Calculated properties

NiRh$_2$ZnC (P4/mmm) by r²SCAN -> free-carrier plasma energy without interband screening 2.22 eV, smallest eigenvalue of the unscreened plasma frequency tensor 2.05 eV, lowest bulk plasmon energy 16.24 eV, −ε′/ε″ (633 nm) 0.17, total solar absorptance of an opaque surface 41 %, visible light transmission (VLT) through a 10 nm film 24 %
Y3Bi2Se (P-3m1) by r2SCAN+rVV10 -> free-carrier plasma energy without interband screening 3.26 eV, smallest eigenvalue of the unscreened plasma frequency tensor 2.37 eV, lowest bulk plasmon energy 15.17 eV, interband absorption onset energy 0.33 eV, total solar absorptance of an opaque surface 60 %, visible light transmission (VLT) through a 10 nm film 34 %
Y4PtTe2S (P2/m) by r2SCAN+rVV10 -> free-carrier plasma energy without interband screening 2.48 eV, smallest eigenvalue of the unscreened plasma frequency tensor 2.08 eV, lowest bulk plasmon energy 15.28 eV, total solar absorptance of an opaque surface 61 %, visible light transmission (VLT) through a 10 nm film 58 %, hyperbolic spectral bandwidth Δ(ħω) 0.00 eV
Rb$_2$Au$_3$Tl (Pmma) by r²SCAN -> free-carrier plasma energy without interband screening 1.83 eV, smallest eigenvalue of the unscreened plasma frequency tensor 1.47 eV, −ε′/ε″ (633 nm) 0.14, total solar absorptance of an opaque surface 48 %, visible light transmission (VLT) through a 10 nm film 28 %, hyperbolic spectral bandwidth Δ(ħω) 0.00 eV
Sc$_2$MgGa$_3$ (Fmmm) by r²SCAN -> free-carrier plasma energy without interband screening 3.46 eV, smallest eigenvalue of the unscreened plasma frequency tensor 3.09 eV, lowest bulk plasmon energy 13.99 eV, total solar absorptance of an opaque surface 44 %, visible light transmission (VLT) through a 10 nm film 22 %, hyperbolic spectral bandwidth Δ(ħω) 0.00 eV
Sc$_4$GaGeN$_2$ (P$\bar{6}$m2) by r²SCAN -> free-carrier plasma energy without interband screening 3.95 eV, smallest eigenvalue of the unscreened plasma frequency tensor 1.28 eV, lowest bulk plasmon energy 13.81 eV, −ε′/ε″ (633 nm) 0.07, total solar absorptance of an opaque surface 45 %
BaRuGe$_2$ (P2$_1$/m) by r²SCAN -> free-carrier plasma energy without interband screening 2.76 eV, smallest eigenvalue of the unscreened plasma frequency tensor 2.39 eV, lowest bulk plasmon energy 12.62 eV, total solar absorptance of an opaque surface 49 %, visible light transmission (VLT) through a 10 nm film 29 %, hyperbolic spectral bandwidth Δ(ħω) 0.00 eV
La$_2$YGa$_2$ (P4/mbm) by r²SCAN -> free-carrier plasma energy without interband screening 2.78 eV, smallest eigenvalue of the unscreened plasma frequency tensor 2.65 eV, lowest bulk plasmon energy 12.43 eV, −ε′/ε″ (633 nm) 0.21, total solar absorptance of an opaque surface 43 %, visible light transmission (VLT) through a 10 nm film 33 %